First-principles data

CrV3Se6 (space group P-1, no. 2)
functional: r²SCAN
Vzz(Cr): -1.31 ×10²¹ V/m²
EFG asymmetry parameter η at the Cr site: 0.60
modulus of the chromium nuclear quadrupole coupling e²Qq/h: 4.76 MHz
highest ν_NQR(Cr): 2.52 MHz

La3Co2Sn3 (space group C2/m)
functional: r²SCAN
Vzz(Co): 7.98 ×10²¹ V/m²
EFG asymmetry parameter η at the Co site: 0.02
modulus of the cobalt nuclear quadrupole coupling e²Qq/h: 81.1 MHz
highest ν_NQR(Co): 17.4 MHz

CaLa2Cu2O7 (space group I4/mmm, no. 139)
functional: r²SCAN
Vzz(Ca): 1.23 ×10²¹ V/m²
EFG asymmetry parameter η at the Ca site: 0.00
modulus of the calcium nuclear quadrupole coupling e²Qq/h: 1.21 MHz
highest ν_NQR(Ca): 0.260 MHz
Vzz(La): -12.4 ×10²¹ V/m²
EFG asymmetry parameter η at the La site: 0.00

C6H6AgClN4O4 (space group P-1, no. 2)
functional: r²SCAN+rVV10
Vzz(Ag): -23.8 ×10²¹ V/m²
EFG asymmetry parameter η at the Ag site: 0.08
Vzz(Cl): -0.61 ×10²¹ V/m²
EFG asymmetry parameter η at the Cl site: 0.69
modulus of the chlorine nuclear quadrupole coupling e²Qq/h: 1.21 MHz
highest ν_NQR(Cl): 0.653 MHz

SrBi4Cu3O12 (space group Im-3, no. 204)
functional: r²SCAN+U
Vzz(Sr): 0.00 ×10²¹ V/m²
Vzz(Bi): -2.78 ×10²¹ V/m²
EFG asymmetry parameter η at the Bi site: 0.00
modulus of the bismuth nuclear quadrupole coupling e²Qq/h: 28.3 MHz
highest ν_NQR(Bi): 4.72 MHz
Vzz(Cu): -6.94 ×10²¹ V/m²

SrRuGa2 (space group R-3m, no. 166)
functional: r²SCAN
Vzz(Sr): -3.49 ×10²¹ V/m²
EFG asymmetry parameter η at the Sr site: 0.00
modulus of the strontium nuclear quadrupole coupling e²Qq/h: 25.8 MHz
highest ν_NQR(Sr): 4.30 MHz
Vzz(Ru): 2.39 ×10²¹ V/m²
EFG asymmetry parameter η at the Ru site: 0.00

Cs2RbIrO6 (space group Fm-3m, no. 225)
functional: r²SCAN
Vzz(Cs): 0.00 ×10²¹ V/m²
Vzz(Rb): 0.00 ×10²¹ V/m²
Vzz(Ir): 0.00 ×10²¹ V/m²
Vzz(O): 3.13 ×10²¹ V/m²
EFG asymmetry parameter η at the O site: 0.00
modulus of the oxygen nuclear quadrupole coupling e²Qq/h: 1.94 MHz

Ca3CoMnO6 (space group C2/c, no. 15)
functional: r²SCAN+U
Vzz(Co): -6.63 ×10²¹ V/m²
EFG asymmetry parameter η at the Co site: 0.04
modulus of the cobalt nuclear quadrupole coupling e²Qq/h: 67.3 MHz
highest ν_NQR(Co): 14.4 MHz
Vzz(Mn): -0.66 ×10²¹ V/m²
EFG asymmetry parameter η at the Mn site: 0.99

Ca5Ag4Al (space group P4/mmm, no. 123)
functional: r²SCAN
Vzz(Al): -1.52 ×10²¹ V/m²
EFG asymmetry parameter η at the Al site: 0.00
modulus of the aluminum nuclear quadrupole coupling e²Qq/h: 5.39 MHz
highest ν_NQR(Al): 1.62 MHz

BaSrBiSbO6 (space group R3, no. 146)
functional: r²SCAN
Vzz(Sb): -0.40 ×10²¹ V/m²
EFG asymmetry parameter η at the Sb site: 0.00
modulus of the antimony nuclear quadrupole coupling e²Qq/h: 5.23 MHz
highest ν_NQR(Sb): 1.57 MHz

YPd7Si2 (space group I4/mmm)
functional: r²SCAN
Vzz(Y): -1.74 ×10²¹ V/m²
EFG asymmetry parameter η at the Y site: 0.00
Vzz(Si): -0.28 ×10²¹ V/m²
EFG asymmetry parameter η at the Si site: 0.00

Sc3CoRu2Ga3 (space group P-62m, no. 189)
functional: r²SCAN
Vzz(Ga): 3.31 ×10²¹ V/m²
EFG asymmetry parameter η at the Ga site: 0.45
modulus of the gallium nuclear quadrupole coupling e²Qq/h: 13.7 MHz
highest ν_NQR(Ga): 7.07 MHz

Hf4TiRu5 (space group P4/mmm, no. 123)
functional: r²SCAN
Vzz(Ti): -0.55 ×10²¹ V/m²
EFG asymmetry parameter η at the Ti site: 0.00
modulus of the titanium nuclear quadrupole coupling e²Qq/h: 3.27 MHz
highest ν_NQR(Ti): 0.700 MHz

Y3RuIr2In2Sn (space group Amm2, no. 38)
functional: r²SCAN
Vzz(Ru): 9.07 ×10²¹ V/m²
modulus of the ruthenium nuclear quadrupole coupling e²Qq/h: 101 MHz
highest ν_NQR(Ru): 30.0 MHz
Vzz(In): -3.45 ×10²¹ V/m²
EFG asymmetry parameter η at the In site: 0.19

MgSb2F12 (space group P-1, no. 2)
functional: r²SCAN+rVV10
Vzz(Mg): -0.35 ×10²¹ V/m²
EFG asymmetry parameter η at the Mg site: 0.73
modulus of the magnesium nuclear quadrupole coupling e²Qq/h: 1.68 MHz
highest ν_NQR(Mg): 0.466 MHz
Vzz(Sb): 5.31 ×10²¹ V/m²
EFG asymmetry parameter η at the Sb site: 0.22

Ca2Pt6Sb (space group C2/m, no. 12)
functional: r²SCAN
Vzz(Ca): 1.04 ×10²¹ V/m²
EFG asymmetry parameter η at the Ca site: 0.05
modulus of the calcium nuclear quadrupole coupling e²Qq/h: 1.02 MHz
highest ν_NQR(Ca): 0.219 MHz
Vzz(Sb): -11.1 ×10²¹ V/m²
EFG asymmetry parameter η at the Sb site: 0.28